Calculated properties

| crystal | symmetry | case | functional | remark | result | measured |
|---|---|---|---|---|---|---|
| Cs2FeO4 | Pnma | - | r²SCAN+U | - | centroid of the Cs-projected phonon DOS 62 cm^-1; centroid of the Fe-projected phonon DOS 369 cm^-1; centroid of the O-projected phonon DOS 381 cm^-1 | - |
| As3Ca3Ir2 | Cmcm | - | r2SCAN | - | R(450 nm) 35 %; R(550 nm) 41 %; R(633 nm) 43 %; R(650 nm) 43 % | - |
| Cr3O8Tl | P-3 | - | r²SCAN+U | - | NN Cr–O separation 1.61 Å; NN Tl–O separation 3.04 Å | - |
| ScInS2 | R3m | - | HSE06+SOC | - | intrinsic electron or hole concentration at 600 K 1.2e+16 per cm³; intrinsic electron or hole concentration at 900 K 4.3e+17 per cm³ | - |
| FeNb2Se10V | Pm | - | r²SCAN+rVV10 | - | mean atomic volume 22 Å³ per atom | - |
| Ruddlesden–Popper O7Sr3Ti2 | - | - | DD-r²SCANH with spin-orbit coupling | - | calculated Eg 4.1 eV | band gap 3.2 eV (layered perovskite) |
| MoO6Te | R-3 | T = 600 K | r2SCAN | - | κ_lat (a axis) 8.5 W m-1 K-1; b-axis lattice thermal conductivity 8.5 W m-1 K-1; c-axis lattice thermal conductivity 12 W m-1 K-1 | - |
| In3Ga2P4As | I-4m2 | at 1.5 GPa | r2SCAN | - | mean atomic volume 23 Å³ per atom | - |
| borcarite (Ca4Mg[B4O6(OH)6](CO3)2) | - | positive charge carriers (holes) | HSE06+SOC | The holes are so heavy that they may hop rather than move in bands, which the calculation assumes | (S²σ/τ)_max at T = 300 K 5.6 ×10¹⁰ W/(m K² s); (S²σ/τ)_max at T = 600 K 8.5 ×10¹⁰ W/(m K² s); (S²σ/τ)_max at T = 900 K 10 ×10¹⁰ W/(m K² s) | - |
| Ge3O8Sr2 | C2/m | Li dopant on a Sr site | r²SCAN with HSE06 band edges | - | PL band width W(300 K) for electron capture by the 0 state 0.72 eV | - |
| As2F12Sr | I-42d | - | r2SCAN | - | compression modulus 7 GPa | - |
| Na2BeB2O5 | C2/c | - | r2SCAN | - | formation energy per atom -2.6 eV atom⁻¹ | - |
| In6Sn2Zn | C2/m | - | r2SCAN | - | R(450 nm) 89 %; R(550 nm) 89 %; R(633 nm) 89 %; R(650 nm) 89 % | - |
| S4Sn3Te2 | P3m1 | - | LDA | - | formation energy per atom -0.3 eV atom⁻¹ | - |
| Zn2In2S5 | P63mc | at 300 K | r²SCAN+rVV10 | - | κ_lat (a axis) 4.2 W m-1 K-1; b-axis lattice thermal conductivity 4.2 W m-1 K-1; c-axis lattice thermal conductivity 1.7 W m-1 K-1 | - |
| K4CeY3Se8 | R-3m | - | r²SCAN+rVV10 | - | effective mass of electrons 0.75 m_0 | - |